Simulation summary

With PET-OMAD-S (machine-learned potential), we obtain for Ni<sub>3</sub>AuIn<sub>8</sub> (Pm-3m, cubic) an average linear thermal expansion coefficient at 300 K of 16.37 10⁻⁶/K, an average Grüneisen parameter at 300 K of 2.148, a Cp (300 K) of 299.0 J/(mol K) and a S(298.15 K) of 490.2 J/(mol K).

Calculations on burnt lime (CaO) with PET-OMAD-S (machine-learned potential) yield an average linear thermal expansion coefficient at 300 K of 12.03 10⁻⁶/K, an average Grüneisen parameter at 300 K of 1.527, a Cp (300 K) of 43.12 J/(mol K) and a S(298.15 K) of 41.36 J/(mol K). In experiments on it, the linear thermal expansion coefficient is 13 10⁻⁶/K (ceramic, 298 to 673 K, 96.3% dense), the Grüneisen parameter is 1.35 (300 K), the heat capacity is 42.12 J/(mol K) (298 K) and the standard entropy is 9.5 cal/(mol K) (cubic).